First-principles data

crystal & space group & theory & result \\
\hline
ordered NbAs0.5P0.5 & No. 44 & r2SCAN & volume of the unit cell (24 atoms) 401.8 Å³; volume per atom 16.74 Å³ \\
ScZr3Ru4 & R-3m & r2SCAN & volume of the unit cell (hexagonal axes, 24 atoms) 410.2 Å³ \\
MgZnSiO4 & Imma & PBEsol & volume of the unit cell (Z = 4) 268.6 Å³ \\
langasite-type Ga5HfLa3O14 & - & r2SCAN & volume of the unit cell 307.7 Å³; number of atoms in the cell 23; volume per atom 13.38 Å³ \\
N3Nb2Ta4 & No. 12 & MACE-MPA-0 (machine-learned potential) & volume of the unit cell (Z = 2) 245.9 Å³; volume per atom 13.66 Å³ \\
AlGd3O & No. 115 & HSE06 & volume of the unit cell (5 atoms) 109.9 Å³ \\
Pb4CdS2Te3 & Cm & PBEsol & volume of the unit cell (Z = 2) 581.6 Å³ \\
α-Sn & No. 227 & r2SCAN+rVV10 & volume of the unit cell (8 atoms) 278.9 Å³; volume per atom 34.86 Å³ \\
HfSbTi & No. 62 & r2SCAN & volume of the unit cell 242.2 Å³; number of atoms in the cell 12 \\
Ti & P6/mmm & LAK & volume of the unit cell (3 atoms) 53.11 Å³ \\
Al4CoCuTi2 & No. 166 & PBEsol & volume of the unit cell (hexagonal axes, Z = 3) 333.8 Å³ \\
zircon-type CrLuO4 & - & PBEsol & volume of the unit cell (24 atoms) 300.7 Å³; volume per atom 12.53 Å³ \\